Simulation summary

At the r2SCAN meta-GGA level, monoclinic cobalt zinc boride (Co2ZnB) (C2/m, monoclinic) shows a formation energy of -0.13 eV/atom.